Simulation summary

MgTi3Ir4 (R-3m)
functional: r2SCAN
formation energy per atom: -0.85 eV/atom

TmCdInCl6 (P-31c)
functional: r²SCAN+rVV10
formation energy per atom: -1.88 eV/atom

BaAgSnTe3 (P21/m)
functional: r²SCAN+rVV10
formation energy per atom: -0.79 eV/atom

PtAlTeO6 (P42nm)
functional: r2SCAN
formation energy per atom: -1.45 eV/atom

Na2LiRhCl6 (R3)
functional: HSE06
formation energy per atom: -1.51 eV/atom

C40 TaSi2 (P6422)
functional: BEEF-vdW
formation energy per atom: -0.45 eV/atom
experimental value: formation enthalpy = -27.9 kcal/mol (298 K)

ordered CuGa0.5Al0.5O2 (P-3m1)
functional: r2SCAN
formation energy per atom: -1.89 eV/atom

Y3CuAl5 (P-62m)
functional: r2SCAN
formation energy per atom: -0.54 eV/atom

W2MoPd (P4/mmm)
functional: vdW-DF2
formation energy per atom: 0.26 eV/atom

Ag2CoAu9 (C2/m)
functional: MACE-MPA-0 (machine-learned potential)
formation energy per atom: 0.05 eV/atom

TlPSeS2 (Immm)
functional: r²SCAN+rVV10
formation energy per atom: -0.36 eV/atom

Ca6PuO8 (Fm-3m)
functional: r²SCAN+U
formation energy per atom: -3.28 eV/atom